{"compound": "CuSnBi", "space_group": "P63mc", "system": "at 4 GPa", "method": "r2SCAN meta-GGA", "D(E) averaged from about 0.2 eV below to about 0.2 eV above EF [states/eV per atom]": 0.398}
{"compound": "InGaBi2 intermetallic", "space_group": "C2/m, monoclinic", "method": "LAK", "D(E) averaged from about 0.2 eV below to about 0.2 eV above EF [states/eV per atom]": 0.305}
{"compound": "Fe7Pt", "space_group": "Pmmm", "method": "HSE06 hybrid DFT", "D(E) averaged from about 0.2 eV below to about 0.2 eV above EF [states/eV per atom]": 0.320, "degree of spin polarisation around EF [%]": -33.90, "highest spin magnetic moment among all atomic sites [μB]": 3.203}
{"compound": "gold indium antimonide (Au5In2Sb2)", "space_group": "P-3m1, trigonal", "method": "MS-B86bl", "remark": "doubtful", "D(E) averaged from about 0.2 eV below to about 0.2 eV above EF [states/eV per atom]": 0.383}
{"compound": "barium aluminum fluoride (BaAlF6)", "space_group": "Fm-3m, cubic", "method": "HSEsol", "D(E) averaged from about 0.2 eV below to about 0.2 eV above EF [states/eV per atom]": 1.736}
{"compound": "ZrIr2SSe5", "space_group": "Cm, monoclinic", "system": "at 4.5 GPa", "method": "SCAN", "D(E) averaged from about 0.2 eV below to about 0.2 eV above EF [states/eV per atom]": 0.452}
{"compound": "W2Ru3Ni", "space_group": "Cm", "system": "+2.4% biaxial strain in the (100) plane", "method": "optPBE-vdW", "D(E) averaged from about 0.2 eV below to about 0.2 eV above EF [states/eV per atom]": 1.141, "strain energy per atom [meV atom⁻¹]": 19.93, "mean in-plane stress σ∥ (positive = tensile) [GPa]": 9.254}
{"compound": "AgIn3Sb3", "space_group": "I4mm", "method": "vdW-DF-cx", "D(E) averaged from about 0.2 eV below to about 0.2 eV above EF [states/eV per atom]": 0.469}
{"compound": "NbVPd2 intermetallic", "space_group": "P4/mmm, tetragonal", "method": "r2SCAN+SOC", "D(E) averaged from about 0.2 eV below to about 0.2 eV above EF [states/eV per atom]": 0.863}
{"compound": "B2 rhodium aluminide", "system": "(001) plane strained biaxially by +1.5%", "method": "HSE06 hybrid DFT", "D(E) averaged from about 0.2 eV below to about 0.2 eV above EF [states/eV per atom]": 0.186, "mean Fermi speed [10⁵ m/s]": 7.874}
{"compound": "A7 elemental phosphorus", "system": "+0.5% uniaxial strain parallel to [1-100]", "method": "PBEsol+D3(BJ)", "D(E) averaged from about 0.2 eV below to about 0.2 eV above EF [states/eV per atom]": 0.185, "mean Fermi speed [10⁵ m/s]": 6.346}
{"compound": "Ni3Ga2Al", "space_group": "P4/mmm", "method": "HSE06 hybrid DFT", "D(E) averaged from about 0.2 eV below to about 0.2 eV above EF [states/eV per atom]": 0.313}
{"compound": "LaAgTe", "space_group": "P4/nmm", "method": "HISS", "D(E) averaged from about 0.2 eV below to about 0.2 eV above EF [states/eV per atom]": 0.219}
{"compound": "Ni2CuIn2 intermetallic", "space_group": "P-3m1, trigonal", "method": "DFT (PBEsol)", "D(E) averaged from about 0.2 eV below to about 0.2 eV above EF [states/eV per atom]": 0.580}
{"compound": "TiPtCu intermetallic", "space_group": "P4/nmm, tetragonal", "method": "HSE06 hybrid DFT", "D(E) averaged from about 0.2 eV below to about 0.2 eV above EF [states/eV per atom]": 0.262}
{"compound": "strontium hafnium iridium oxide (Sr2HfIrO6)", "space_group": "C2/m, monoclinic", "method": "PBEsol+SOC", "D(E) averaged from about 0.2 eV below to about 0.2 eV above EF [states/eV per atom]": 0.380, "highest spin magnetic moment among all atomic sites [μB]": 0.021}